Calculated properties

| Formula | Space group | Theory | Reflectance (450 nm) [%] | Reflectance (550 nm) [%] | Reflectance (633 nm) [%] | Reflectance (650 nm) [%] |
|---|---|---|---|---|---|---|
| Sb2Se | C2/m, #12 | r²SCAN+rVV10 | 61 | 58 | 55 | 57 |
| Mg3CuGa2 | Ibam, #72 | r²SCAN | 75 | 73 | 66 | 66 |